According to r2SCAN, ScCu2Al2 in I4/mmm has a colour parameter L* of 70, a CIE a* of 8, a CIELAB b* of 2 and a CIELAB chroma C* of 8.
At the r2SCAN level, Hf2Ga3 in Fdd2 shows a colour parameter L* of 77, a CIE a* of 0.00, a CIELAB b* of 3 and a CIELAB chroma C* of 3.
According to r2SCAN, CuNi₂Y₂ in C2/c has a colour parameter L* of 80, a CIE a* of 0.00, a CIELAB b* of -1 and a CIELAB chroma C* of 1.
According to r2SCAN, NbTaO₄ in P2/c has a colour parameter L* of 62, a CIE a* of -3, a CIELAB b* of 12 and a CIELAB chroma C* of 12.
According to r2SCAN, CrVTa in Imma has a colour parameter L* of 84, a CIE a* of -1, a CIELAB b* of -1 and a CIELAB chroma C* of 1.
At the r2SCAN level, InMg₂BaGe in I4mm shows a colour parameter L* of 76, a CIE a* of 3, a CIELAB b* of 2 and a CIELAB chroma C* of 4.
At the r2SCAN level, RhCo₂Se₆ in C2/m shows a colour parameter L* of 78, a CIE a* of -3, a CIELAB b* of 3 and a CIELAB chroma C* of 4.
According to r2SCAN, Ti₅ScN₄ in C2/m has a colour parameter L* of 76, a CIE a* of 2, a CIELAB b* of 5 and a CIELAB chroma C* of 6.
According to r2SCAN, antiperovskite PbLa₃C has a colour parameter L* of 72, a CIE a* of -3, a CIELAB b* of -2 and a CIELAB chroma C* of 4.
According to r2SCAN, ZnIrMg₂ in Cmcm has a colour parameter L* of 77, a CIE a* of -2, a CIELAB b* of 3 and a CIELAB chroma C* of 3.
At the r2SCAN level, PdY₂N₂ in I4/mmm shows a colour parameter L* of 67, a CIE a* of 2, a CIELAB b* of 18 and a CIELAB chroma C* of 18.
At the r2SCAN+U level, Ba4CrTa3O12 in Im-3m shows a colour parameter L* of 33, a CIE a* of -10, a CIELAB b* of -10 and a CIELAB chroma C* of 14.
According to r2SCAN, Ga₂InAu₂ in P6₃/mmc has a colour parameter L* of 88, a CIE a* of -2, a CIELAB b* of -3 and a CIELAB chroma C* of 3.
At the r2SCAN level, Al₃NiLa in Pnma shows a colour parameter L* of 79, a CIE a* of -2, a CIELAB b* of 0.00 and a CIELAB chroma C* of 2.
According to r2SCAN+U, CaMn4O8 in R-3m has a colour parameter L* of 49, a CIE a* of 2, a CIELAB b* of -12 and a CIELAB chroma C* of 13.
According to r2SCAN, SnAl₂Sc in I4/mmm has a colour parameter L* of 86, a CIE a* of -4, a CIELAB b* of 1 and a CIELAB chroma C* of 4.
According to r2SCAN, Ga₃Pd₂Ce in P6/mmm has a colour parameter L* of 77, a CIE a* of 1, a CIELAB b* of 7 and a CIELAB chroma C* of 7.
According to r2SCAN, Sn₃Ag₂Sr₂ in C2/m has a colour parameter L* of 80, a CIE a* of 1, a CIELAB b* of 4 and a CIELAB chroma C* of 4.
At the r2SCAN level, Zn₅Rh₅Sr₂ in Pmmm shows a colour parameter L* of 82, a CIE a* of -2, a CIELAB b* of 6 and a CIELAB chroma C* of 6.
According to r2SCAN, Zn₂IrLa in Cmcm has a colour parameter L* of 77, a CIE a* of 2, a CIELAB b* of 3 and a CIELAB chroma C* of 4.
At the r2SCAN level, NiPd2Pt in P4/mmm shows a colour parameter L* of 87, a CIE a* of 1, a CIELAB b* of 5 and a CIELAB chroma C* of 5.
According to r2SCAN, Pt₂LaSr in P4/mmm has a colour parameter L* of 75, a CIE a* of 0.00, a CIELAB b* of 2 and a CIELAB chroma C* of 2.
At the r2SCAN level, Rh₃Ti₂Mg in P4/mmm shows a colour parameter L* of 74, a CIE a* of 2, a CIELAB b* of -2 and a CIELAB chroma C* of 3.
At the r2SCAN level, Rh₄MgSi₆ in I-42m shows a colour parameter L* of 69, a CIE a* of -1, a CIELAB b* of 0.00 and a CIELAB chroma C* of 1.